Task: estimate the r2SCAN+rVV10 result for PaCsO₃ (P6₃/mmc, #194).
Answer: volume of the conventional unit cell 397.8 Å³, number of atoms in the cell 20 and volume per atom 19.89 Å³

Q: What does PET-OMAD-S+D3(BJ) (machine-learned potential) give for ZrPt2S2Se4 (Cm)?
A: The volume of the conventional unit cell is 346.2 Å³ and the number of formula units Z is 2.

Q: What does r2SCAN+rVV10 give for Ba3P2S8 (P21/c)?
A: The volume of the conventional unit cell (Z = 4) is 1333 Å³.

Q: What does r²SCAN give for Cu₆KO₈ (Pmmm, #47)?
A: The volume of the conventional unit cell is 195.0 Å³ and the number of atoms in the cell is 15.